First-principles data

Ba₂PtBi₆ [P3̄m1, No. 164]
functional: r²SCAN+rVV10
Fermi-level DOS projected onto Ba 5d orbitals (per eV per Ba atom): 0.58
Fermi-level DOS projected onto Pt 5d orbitals (per eV per Pt atom): 0.41
Fermi-level DOS projected onto Bi 6s orbitals (per eV per Bi atom): 0.058
Fermi-level DOS projected onto Bi 6p orbitals (per eV per Bi atom): 0.66